DFT results

Q: What does DD-r2SCANH give for NaHg<sub>2</sub>GaS<sub>4</sub> (space group #121) (+1.5% biaxial strain in the (001) plane)?
A: The calculated minimum direct band gap is 1.773 eV.

Q: What does r2SCAN give for ZrNi<sub>4</sub>In (space group #216)?
A: The B<sub>0</sub> is 180 GPa.

Task: estimate the r2SCAN result for Mg2OS (space group Pmmn) (at 6 GPa).
Answer: volume per atom 13.1 Å³ per atom

Q: What does r2SCAN give for Mg2PdAu (space group Fm-3m)?
A: The G-modulus is 33.8 GPa, the elastic modulus (E) is 91.1 GPa, the negative ratio of transverse to axial strain is 0.35, the ρ<sub>calc</sub> is 8.84 g/cc, the incompressibility K is 99.8 GPa and the universal elastic anisotropy index is 3.1.

Q: What does PBEsol give for YTiSe (space group #129)?
A: The B<sub>0</sub> is 84 GPa.

Task: estimate the r2SCAN+rVV10 with HSE06 band edges result for the BeO(11-20)/TiO<sub>2</sub>(100) (P4<sub>2</sub>/mnm) interface.
Answer: valence band step from TiO<sub>2</sub> to BeO -0.50 eV and conduction band step from TiO<sub>2</sub> to BeO 5.72 eV

Task: estimate the r2SCAN+rVV10 result for TcI3Br (space group P21/m).
Answer: avg. Bader vol. (Tc) 15.6 Å3, avg. Bader vol. (I) 39.1 Å3 and avg. Bader vol. (Br) 34.3 Å3

Q: What does r2SCAN give for Y<sub>6</sub>PSe<sub>5</sub> (space group #12)?
A: The G-modulus is 43.7 GPa, the elastic modulus (E) is 111 GPa, the negative ratio of transverse to axial strain is 0.27, the ρ<sub>calc</sub> is 5.57 g/cc, the incompressibility K is 80.0 GPa and the universal elastic anisotropy index is 1.4.

Q: What does r2SCAN give for Zr<sub>6</sub>TaIn<sub>5</sub> (space group #65)?
A: The average interband contribution to Im(ε) in the 800–2500 nm range is 37.

Q: What does r2SCAN give for YNbO<sub>4</sub> (space group #141)?
A: The effective mass of electrons is 1.03 m_e.

Q: What does r2SCAN give for CoNi<sub>2</sub>RhIr (space group #11)?
A: The electronic density of states at the Fermi level N(E<sub>F</sub>) is 1.05 per eV per atom.

Task: estimate the r2SCAN+rVV10 result for Na<sub>3</sub>Tl<sub>3</sub>AgCl<sub>8</sub> (space group #12).
Answer: E above hull 82 meV atom⁻¹, cohesion energy 3.02 eV/atom, ρ<sub>calc</sub> 4.35 g/cc and formation energy per atom including spin-orbit coupling -1.378 eV/atom